F36TcY11 in P1
functional: DFT-r2SCAN
cell volume V: 550.6 Å³
number of formula units Z: 1

Cd3Pd in Fmmm
functional: TM
cell volume V: 289.9 Å³
number of atoms in the cell: 16

Cd4OTi2 in P-3m1
functional: DFT-r2SCAN
cell volume V (7 atoms): 118.6 Å³

CsScTe2 in P6_3/mmc
functional: r2SCAN+rVV10
cell volume V: 282.8 Å³
number of atoms in the cell: 8
volume per atom: 35.35 Å³

aluminum diboride (AlB2) in P6/mmm
functional: MS1
cell volume V (Z = 1): 26.01 Å³

PtSnO in R-3m
functional: r2SCAN+rVV10
cell volume V (hexagonal axes): 519.5 Å³
number of formula units Z: 9

Zn3Bi2 in Pn-3m
functional: PET-OMAD-S (machine-learned potential)
cell volume V (10 atoms): 268.9 Å³
volume per atom: 26.89 Å³

dicalcium cuprate (Ca2CuO3) in Immm
functional: PBEsol+U
cell volume V (Z = 2): 145.7 Å³

NbTiGe2 in P2/m
functional: GAM
cell volume V (Z = 1): 63.79 Å³

AlN2V in P6_3/mmc
functional: DFT-r2SCAN
cell volume V: 66.32 Å³
number of formula units Z: 2

beta-germanium nitride
functional: DFT-PBE
cell volume V: 180.0 Å³
number of formula units Z: 2

Al4As3In4Sb5 in P3m1
functional: DFT (LDA)
cell volume V: 463.7 Å³
number of formula units Z: 1
volume per atom: 28.98 Å³

BeZn4Se4Te in R3m
functional: DFT-r2SCAN
cell volume V (hexagonal axes, Z = 3): 681.2 Å³
volume per atom: 22.71 Å³

CuSScSe in P3m1
functional: DFT-r2SCAN
cell volume V (Z = 1): 78.84 Å³
volume per atom: 19.71 Å³

BiGaMn6 in P-6m2
functional: DFT-PBE
cell volume V (8 atoms): 108.6 Å³

magnesium phosphide (Mg3P2) in R-3c
functional: DFT-r2SCAN
cell volume V (hexagonal axes): 622.5 Å³
number of formula units Z: 6

Ag2Sc in I4/mmm
functional: DFT-PBEsol
cell volume V: 108.0 Å³
number of atoms in the cell: 6

BaPtO3 in P63mc
functional: DFT-HSE06
cell volume V: 157.1 Å³
number of atoms in the cell: 10

Al4Ir4Mn2NiPtTi4 in I-42m
functional: DFT-PBEsol
cell volume V (Z = 2): 430.8 Å³

scheelite-type NaO4I in I41/a
functional: SevenNet-0 (machine-learned potential)
cell volume V (Z = 4): 362.6 Å³

Ga7In in I4/mmm
functional: DFT-HSE06
cell volume V: 313.9 Å³
number of formula units Z: 2

barium chlorate (Ba(ClO3)2) in Fdd2
functional: DFT-r2SCAN
cell volume V (Z = 8): 1223 Å³

CoPt in Pm-3m
functional: DFT-PBE
cell volume V: 27.59 Å³
number of atoms in the cell: 2

C5Ta3V2 in Immm
functional: PET-MAD-S 1.6 (machine-learned potential)
cell volume V (Z = 2): 206.4 Å³